DFT results

With r²SCAN, we obtain for KAlP (space group C2/m) an energy separation ΔE to the next valence band of 1.16 eV.
Calculations on Ba2TiS4 (space group P2_1/m, no. 11) with r2SCAN+rVV10 yield an energy separation ΔE to the next valence band of 0.00 eV.